Computed values

ScPm<sub>2</sub>Rb<sub>3</sub>Te<sub>6</sub> (C2/m, monoclinic) by r2SCAN+rVV10 -> average electron effective mass 0.58 mₑ
Hf2TiSiO8 (P2/m), at 6 GPa by PBEsol (remark: doubtful) -> average electron effective mass 1.20 mₑ
ZrO<sub>2</sub> (Pca2<sub>1</sub>, orthorhombic), +3% (010) biaxial strain by PBEsol -> average electron effective mass 1.20 mₑ
Cr<sub>2</sub>ScRbO<sub>8</sub> (P-3m1, trigonal) by r²SCAN -> average electron effective mass 1.90 mₑ
FeRbO<sub>6</sub>I (P312, trigonal) by HLE17 (remark: doubtful) -> average electron effective mass 2.45 mₑ
Mn<sub>2</sub>Ho<sub>2</sub>O<sub>7</sub> (Fd-3m, cubic) by r2SCAN+rVV10 -> average electron effective mass 1.11 mₑ
ScNaK<sub>2</sub>F<sub>6</sub> (I4/m, tetragonal) by r²SCAN -> average electron effective mass 29.00 mₑ
In<sub>2</sub>Au<sub>2</sub>Te<sub>3</sub>S (C2, monoclinic) by AK13 -> average electron effective mass 0.15 mₑ
Sc<sub>2</sub>AsPO<sub>6</sub> (R3m, rhombohedral) by PBEsol (remark: doubtful) -> average electron effective mass 2.55 mₑ
Rb2PtTeS (Imm2) by r2SCAN+rVV10 -> average electron effective mass 0.64 mₑ
FeMgRb<sub>2</sub>H<sub>6</sub> (P-3m1, trigonal) by LAK -> average electron effective mass 1.41 mₑ
C<sub>3</sub>H<sub>3</sub>BrO<sub>2</sub> (Cmc2<sub>1</sub>, orthorhombic), under 1 GPa by vdW-DF-C09 (remark: doubtful) -> average electron effective mass 4.24 mₑ